At the DFT-r2SCAN level, cubic YbPb₃ intermetallic (Pm-3m, cubic) shows a L* value of 92, a CIELAB a* of 2, a CIELAB b* of 2 and a chroma (C*_ab) of 3.
According to r2SCAN+rVV10, tetragonal Sn₅AsTe₄ (I4, tetragonal) has a L* value of 88, a CIELAB a* of 3, a CIELAB b* of 3 and a chroma (C*_ab) of 4.
At the DFT-r2SCAN level, cubic Ho₄IrIn intermetallic (F-43m, cubic) shows a L* value of 74, a CIELAB a* of 0.00, a CIELAB b* of -7 and a chroma (C*_ab) of 7.
At the r2SCAN+U level, tetragonal barium strontium iron oxide BaSrFe₂O₆ (P4/mmm, tetragonal) shows a L* value of 58, a CIELAB a* of 2, a CIELAB b* of -12 and a chroma (C*_ab) of 13.
At the DFT-r2SCAN level, CsCl-type ErAu shows a L* value of 72, a CIELAB a* of 12, a CIELAB b* of 13 and a chroma (C*_ab) of 18.
At the DFT-r2SCAN level, orthorhombic niobium ruthenium silicide NbRuSi (Ima2, orthorhombic) shows a L* value of 80, a CIELAB a* of 0.00, a CIELAB b* of 2 and a chroma (C*_ab) of 2.
According to DFT-r2SCAN, tetragonal yttrium iridium tin silicide Y₂Ir₅SnSi₂ (P4/mbm, tetragonal) has a L* value of 76, a CIELAB a* of 4, a CIELAB b* of 10 and a chroma (C*_ab) of 11.
At the DFT-r2SCAN level, Pt5GeSb (P4/mmm) shows a L* value of 82, a CIELAB a* of -1, a CIELAB b* of 1 and a chroma (C*_ab) of 1.
At the DFT-r2SCAN level, Y2Mg3Au4 (P-3m1) shows a L* value of 82, a CIELAB a* of 2, a CIELAB b* of 12 and a chroma (C*_ab) of 13.
According to r2SCAN+rVV10, rhombohedral palladium gold telluride Pd₃Au₃Te₈ (R-3m, rhombohedral) has a L* value of 78, a CIELAB a* of -3, a CIELAB b* of -3 and a chroma (C*_ab) of 5.
At the DFT-r2SCAN level, tetragonal Ba₂Pt₃InGa₄ intermetallic (P-4m2, tetragonal) shows a L* value of 81, a CIELAB a* of -6, a CIELAB b* of 10 and a chroma (C*_ab) of 11.
At the DFT-r2SCAN level, SrAuZn2Ge (I4mm) shows a L* value of 77, a CIELAB a* of -2, a CIELAB b* of -5 and a chroma (C*_ab) of 6.